Calculated properties

BiRhIrO6 (space group P42nm) | DFT-r2SCAN | energy above hull: 91 meV/atom | cohesive energy: 4.48 eV/atom | states at Fermi level: 0.37 per eV per atom | unenhanced Sommerfeld coefficient: 7.83 mJ/(mol K²) | density: 9.31 g/cm³ | formation energy with spin-orbit coupling: -0.893 eV/atom
Ni₂Pd₃ (space group I4/mmm, No. 139), double counting: fixed, bands: r2scan, kelvin: 600 | r2SCAN+DMFT at 600 K with a fixed double counting | electronic heat capacity coefficient by DMFT: 59.0 mJ/(mol K²)
CoNi₁₄Pd (space group Amm2, No. 38) | DFT-r2SCAN | energy above hull: 44 meV/atom | cohesive energy: 4.59 eV/atom | states at Fermi level: 1.16 per eV per atom | unenhanced Sommerfeld coefficient: 43.8 mJ/(mol K²) | density: 9.40 g/cm³
PrCo₃Ga₂ (space group P6/mmm, No. 191) | DFT-r2SCAN | energy above hull: 164 meV/atom | states at Fermi level: 0.63 per eV per atom | unenhanced Sommerfeld coefficient: 9.00 mJ/(mol K²) | density: 8.16 g/cm³ | net moment without 4f moments: 0.00 μB per formula unit
Ni6Zn2N, (111) film, about 12 Å thick (on the ordered crystal's own axes), with Co for the outermost Ni | PBEsol+DMFT | electronic heat capacity coefficient γ: 86.040 mJ/(mol K²)
SrCaCuGe₂Si (space group Fmmm, No. 69) | DFT-r2SCAN | energy above hull: 27 meV/atom | cohesive energy: 3.94 eV/atom | states at Fermi level: 0.15 per eV per atom | unenhanced Sommerfeld coefficient: 2.10 mJ/(mol K²) | density: 4.53 g/cm³
FeCo₂Ge₂ (space group Pmma, No. 51) | DFT-r2SCAN | energy above hull: 110 meV/atom | cohesive energy: 4.43 eV/atom | states at Fermi level: 0.71 per eV per atom | unenhanced Sommerfeld coefficient: 8.40 mJ/(mol K²) | density: 8.37 g/cm³
NbCo₅ (space group Cmmm, No. 65), (100) slab, 5.3 Å thick film | PBEsol+DMFT | electronic heat capacity coefficient γ: 125.76 mJ/(mol K²)
Ca₃ZnO (space group Imma, No. 74) | r2SCAN, harmonic | ratio of the lowest phonon gap's upper edge to its lower (1 if there is no gap) by r2SCAN: 1 | zero-point energy by r2SCAN: 32.8 meV per atom | vibrational entropy at 298 K by r2SCAN: 167.0 J/(mol K) | harmonic heat capacity per volume at 298 K by r2SCAN: 1.742 MJ/(m³·K)
MoIr5Ga4 (space group P4/mmm) | DFT-r2SCAN | energy above hull: 57 meV/atom | cohesive energy: 5.66 eV/atom | states at Fermi level: 0.33 per eV per atom | unenhanced Sommerfeld coefficient: 7.9 mJ/(mol K²) | density: 15.81 g/cm³ | formation energy with spin-orbit coupling: -0.380 eV/atom
Fe₂VSn (space group Fm3̄m, No. 225) | DFT-r2SCAN | vibrational entropy (50 K): 7.2 J/(mol K) | vibrational entropy (100 K): 32.0 J/(mol K) | vibrational entropy (200 K): 81.6 J/(mol K) | vibrational entropy (298 K): 117.2 J/(mol K) | vibrational entropy (600 K): 184.0 J/(mol K) | vibrational entropy (1000 K): 234.4 J/(mol K)
SrMnAl₃ (space group Pm3̄m, No. 221) | DFT-r2SCAN | energy above hull: 139 meV/atom | cohesive energy: 3.33 eV/atom | states at Fermi level: 0.09 per eV per atom | unenhanced Sommerfeld coefficient: 1.00 mJ/(mol K²) | density: 3.52 g/cm³